Calculations on the Al-B pair (Al_B–B_N) in hexagonal boron nitride with DFT-HSE06 (remark: Al_B–B_N(+4) may not be converged; B_N(+1) may not be converged) yield a binding energy of the complex ((Al_B–B_N)⁺⁴ from Al_B⁰ + B_N⁺¹ + 3 h⁺, positive if bound) of 3.28 eV.